Computed values

Task: estimate the DFT (r2SCAN) result for yttrium gallium germanide (Y4Ga5Ge2) in P2/m, #10.
Answer: bulk modulus 78 GPa